DFT-PBE run on Al₂ZnLu₂Eu (space group I4/mmm, No. 139) finished: volume of the conventional unit cell (Z = 4) = 555.8 Å³, volume per atom = 23.16 Å³